Calculated properties

Formula; Space group; System; Functional; Remark; Result
Sc3ZnIn3; C2/m; -; r2SCAN; -; "E_hull 111 meV atom⁻¹; crystal binding energy relative to isolated atoms 3.38 eV/atom; electronic DOS g(EF) 0.48 per eV per atom; Sommerfeld parameter γ from the bare DOS at EF 7.91 mJ/(mol K²); theoretical density 5.76 g cm⁻³"
CsCl-type YbIn; -; -; r2SCAN; -; "vibrational entropy S_vib at T = 50 K 22.0 J/(mol K); vibrational entropy S_vib at T = 100 K 49.0 J/(mol K); vibrational entropy S_vib at T = 200 K 81.4 J/(mol K); vibrational entropy S_vib at T = 298 K 100.8 J/(mol K); vibrational entropy S_vib at T = 600 K 135.4 J/(mol K); vibrational entropy S_vib at T = 1000 K 160.8 J/(mol K)"
ZrTiGe; No. 139; -; PBEsol+DMFT; -; γel 9.444 mJ/(mol K²)
A15 Ti3Ir; -; -; r2SCAN; -; "isochoric heat capacity CV at T = 50 K 27.6 J/(mol K); isochoric heat capacity CV at T = 100 K 62.4 J/(mol K); isochoric heat capacity CV at T = 200 K 87.2 J/(mol K); isochoric heat capacity CV at T = 298 K 93.6 J/(mol K); isochoric heat capacity CV at T = 600 K 98.0 J/(mol K); isochoric heat capacity CV at T = 1000 K 99.2 J/(mol K)"
HfNiGe2; P4/nmm; -; PBEsol+DMFT; -; γel 5.356 mJ/(mol K²)
Ba3InN; No. 12; -; r²SCAN+rVV10; -; "E_hull 0.0 meV atom⁻¹; crystal binding energy relative to isolated atoms 3.46 eV/atom; electronic DOS g(EF) 0.41 per eV per atom; Sommerfeld parameter γ from the bare DOS at EF 4.80 mJ/(mol K²); theoretical density 5.10 g cm⁻³"
YAl2; Fd-3m; -; r²SCAN, harmonic, at constant volume; -; harmonic phonon specific heat Cph at 298 K using the r2SCAN functional 68.4 J/(mol K)
LaRuIn5; P4/mmm; -; r2SCAN; -; "E_hull 3 meV atom⁻¹; crystal binding energy relative to isolated atoms 3.61 eV/atom; electronic DOS g(EF) 0.37 per eV per atom; Sommerfeld parameter γ from the bare DOS at EF 6.02 mJ/(mol K²); theoretical density 7.96 g cm⁻³"
non-crystalline Sb39Se40Te21; -; -; r²SCAN+rVV10; a learned potential made the glass; "vibrational entropy S_vib at 300 K 5.66 k_B per atom; zero-point energy per atom 19.8 meV atom⁻¹"
Fe6AlSnC2; No. 123; P4/mmm order with 67% unlike pairs; PBEsol+DMFT; -; γel 118.7 mJ/(mol K²)
YMg4Ir; Pmma; -; r2SCAN; -; "E_hull 42 meV atom⁻¹; crystal binding energy relative to isolated atoms 3.33 eV/atom; electronic DOS g(EF) 0.53 per eV per atom; Sommerfeld parameter γ from the bare DOS at EF 7.44 mJ/(mol K²); theoretical density 4.74 g cm⁻³; spin-orbit-corrected formation energy per atom -0.307 eV/atom"
PbTa4O11; No. 155; -; r2SCAN; -; "vibrational entropy S_vib at T = 50 K 35 J/(mol K); vibrational entropy S_vib at T = 100 K 101 J/(mol K); vibrational entropy S_vib at T = 200 K 230 J/(mol K); vibrational entropy S_vib at T = 298 K 341 J/(mol K); vibrational entropy S_vib at T = 600 K 578 J/(mol K); vibrational entropy S_vib at T = 1000 K 771 J/(mol K)"